Calculations on Al$_3$Ga$_2$Sr$_3$ [P6$_3$/mmc] with DFT-r2SCAN yield a colour CIELAB (L*) of 79, a colour CIELAB (a*) of -1, a colour CIELAB (b*) of 3 and a colour CIELAB (C*) of 3.
Calculations on Cu$_2$GaPt [P2$_1$/m] with DFT-r2SCAN yield a colour CIELAB (L*) of 81, a colour CIELAB (a*) of 0.00, a colour CIELAB (b*) of 7 and a colour CIELAB (C*) of 7.
Calculations on Pt$_5$Sb$_2$Sr [Immm] with DFT-r2SCAN yield a colour CIELAB (L*) of 79, a colour CIELAB (a*) of -1, a colour CIELAB (b*) of 9 and a colour CIELAB (C*) of 9.
Calculations on B$_3$Ni$_5$ [I4/mcm] with DFT-r2SCAN yield a colour CIELAB (L*) of 81, a colour CIELAB (a*) of 3, a colour CIELAB (b*) of 5 and a colour CIELAB (C*) of 6.